Computed values

* BaCuSbTe3 (space group P21/m): r2SCAN+rVV10 energy separation between the two highest valence bands 0.23 eV
* delafossite AgInO2 (space group R-3m), -3% uniaxial strain along [11-20]: r²SCAN lowest optical phonon frequency at Γ (imaginary shown as negative) 78.79 cm⁻¹
* Ni<sub>4</sub>AlAs<sub>3</sub> (space group P-6m2): r²SCAN DOS-weighted average of E − E<sub>F</sub> over occupied As 4p states -4.33 eV
* LiNdGeO<sub>4</sub> (space group Pbcn): r²SCAN n-type DOS effective mass 0.48 m_0, N<sub>C</sub> (300 K) 8.3e+18 cm^-3, gap to the next-higher conduction band 0.41 eV, effective mass of holes 3.7 m_0, valence-band density-of-states effective mass 4.3 m_0, effective density of states at the valence band edge at room temperature 2.3e+20 cm^-3